Computed values

r2SCAN+rVV10 predicts that K3As2Br9 (space group P63/m, no. 176) has a V/N of 31.3 Å³ per atom.
r2SCAN gives BaPt2Ga (space group Pmmn, no. 59) a V/N of 23.8 Å³ per atom.